Computed values

hexagonal TiIrGa [P-62m]
functional: r2SCAN
elastic constant C11: 355 GPa
elastic constant C12: 188 GPa
elastic constant C13: 112 GPa
elastic constant C33: 302 GPa
elastic constant C44: 90.6 GPa

monoclinic Sr2NiRhO6 [P21/c]
functional: r2SCAN+U
Vzz at the Sr nucleus: 3.63 ×10²¹ V/m²
EFG asymmetry (Sr): 0.83
modulus of the strontium nuclear quadrupole coupling e²Qq/h: 26.8 MHz
frequency of the uppermost Sr NQR line: 4.21 MHz
Vzz at the Ni nucleus: -0.23 ×10²¹ V/m²
EFG asymmetry (Ni): 0.68

4H-SiC [P63mc], As on Si's site next to interstitial H
functional: HSE06
E_bind for As_Si⁺ + H_i⁺ -> (As_Si–H_i)²⁺ (energy released on pairing): -0.36 eV
E_bind for As_Si⁺ + H_i⁻ -> (As_Si–H_i)⁰ (energy released on pairing): 0.43 eV

sinoite (disilicon dinitride oxide), electrons in the conduction band
functional: HSE06 with spin–orbit coupling
Seebeck coefficient α for a doping density of 1e+18/cm³ at 600 K: -484 μV/K
Seebeck coefficient α for a doping density of 1e+19/cm³ at 600 K: -289 μV/K
Seebeck coefficient α for a doping density of 1e+20/cm³ at 600 K: -117 μV/K

Fd-3m Ge(111) on P213 RuSi(100)
functional: r2SCAN+rVV10
separation work: 2.40 J/m2
shortest film–substrate distance: 2.40 Å
interface dipole: 0.159 eV

triclinic Sm2B4O9 [P-1]
functional: HSE06
remark: 4f levels left out
calculated band-gap energy: 7.2 eV

antimony(0001) on top of calcium fluoride (111)
functional: r2SCAN+rVV10
interfacial separation: 3.10 Å

tetragonal CdZnSi2P4 [I-4]
functional: r2SCAN
first-order pressure coefficient of the electronic gap: -18.2 meV/GPa
calculated band-gap deformation potential dE_g/d ln V: 1.60 eV
calculated volume deformation potential of the minimum direct band gap: 1.60 eV
B: 87.7 GPa

trigonal Sc3Si5 [P31m], neutral Si vacancy defect (6-fold site), 24-atom supercell
functional: AM05
density of states within about 0.4 eV of the Fermi energy: 0.381 states/eV per atom

CdZnTe2 [Cm], F on Te's site, site 2a at 0.68 0 0.53, in the growth that favours it most
functional: r2SCAN+rVV10 with HSE06 band edges
defect formation energy with EF halfway between the VBM and CBM: 1.56 eV

orthorhombic MgPd3Sn [Cmcm]
functional: r2SCAN
crystallographic density Dx: 9.43 g/cc
decomposition energy (negative if stable): 35 meV per atom
cohesive energy of the solid: 4.05 eV atom⁻¹
density of states at the Fermi level: 0.31 per eV per atom

triclinic Ag2CrF6 [P-1]
functional: HSE06
calculated band-gap energy: 1.4 eV

tetragonal Sc4ZrTiIn6 [I4/mmm]
functional: PBEsol
remark: doubtful: two programs disagree under PBEsol
net magnetization: 0.1 μ_B/atom

monoclinic CuAgO3 [C2]
functional: PBEsol
volume: 11 A^3/atom

monoclinic K3ZnFe2F9 [C2]
functional: r2SCAN+U
nearest-neighbour Fe–F distance: 1.99 Å
nearest-neighbour Zn–F distance: 2.01 Å
nearest-neighbour K–F distance: 2.83 Å

TaNb2WSe8 [Imm2]
functional: r2SCAN+rVV10
volume: 22 A^3/atom